First-principles data

formula & space group & functional & V/N [Å³/atom] \\
\hline
Ge2PdSiSr & I4mm & r²SCAN & 19.9 \\
I4RbSnTl & I4mm & r²SCAN+rVV10 & 46.8 \\
CuNb5 & Cmmm & SG4 & 16.6 \\
BaLi2MgO8V2 & P-3 & r²SCAN+D3(BJ)-ATM & 12.0 \\
CaScAg4 & Cmmm & r²SCAN & 20.0 \\
IrRh & Pmmn & r²SCAN & 13.9 \\
YMn3Al4O12 & Im-3 & r²SCAN+U & 9.2 \\
Cd2STe3Zn2 & C2 & MACE-MPA-0 (machine-learned potential) & 30.2 \\